| compound | space group | case | experiment | theory | remark | result |
|---|---|---|---|---|---|---|
| tetragonal CaO$_2$Sr | I4$_1$/amd | - | - | PBEsol | - | mean electronic relative permittivity 3.869; long-wavelength refractive index (mean over directions) 1.967; birefringence (extraordinary less ordinary index) 0.001 |
| LiNbO3-type GeO$_3$Zn | - | +1.8% [1$\bar{1}$00]/[11$\bar{2}$0] shear strain | - | N12 | - | mean electronic relative permittivity 4.434; long-wavelength refractive index (mean over directions) 2.106 |
| monoclinic AgC$_2$KN$_2$ | C2/m | - | AgC2KN2 (P-31c): refractive index = 1.63 (at 589 nm, along c, 298 K) | GAM | - | mean electronic relative permittivity 2.304; long-wavelength refractive index (mean over directions) 1.518 |
| tetragonal At$_2$Cs$_2$K$_2$O | I4/mmm | - | - | SG4 | doubtful | mean electronic relative permittivity 3.363; long-wavelength refractive index (mean over directions) 1.834 |
| tetragonal ClO$_3$ScSr$_2$ | P4/nmm | uniaxial strain ∥ [110]: +3%, transverse dimensions constant | - | r²SCAN+D3(BJ)-ATM | - | mean electronic relative permittivity 3.534; long-wavelength refractive index (mean over directions) 1.880 |
| monoclinic F$_2$InO$_6$ScSe$_2$ | Pm | - | - | r²SCAN+D3(BJ)-ATM | - | mean electronic relative permittivity 3.157; long-wavelength refractive index (mean over directions) 1.777 |
| orthorhombic Mg$_4$S$_2$SeTe | Pmm2 | - | - | r2SCAN | - | mean electronic relative permittivity 4.267; long-wavelength refractive index (mean over directions) 2.066 |
| monoclinic InO$_7$Ti$_2$Tl | C2 | - | - | r2SCAN | - | mean electronic relative permittivity 4.563; long-wavelength refractive index (mean over directions) 2.136 |